o-Fe7C3 (space group Pnma) | vdW-DF2 | spin moment of iron: 1.92 Bohr magnetons
Fe2B2O5 (space group P-1) | HSEsol | spin moment of iron: 3.41 Bohr magnetons
FeSi2 (space group Cmce) | r²SCAN+rVV10 | spin moment of iron: 0.00 Bohr magnetons